1. HfWO5 in C2/m: PBEsol mean atomic volume 14.0 Å³/atom